r²SCAN+rVV10 run on TaSi₂(101̄1) grown on TiO₂(100) [P4₂/mnm] finished: shortest interatomic distance across the interface = 1.69 Å, potential step due to the interface dipole = -0.91 eV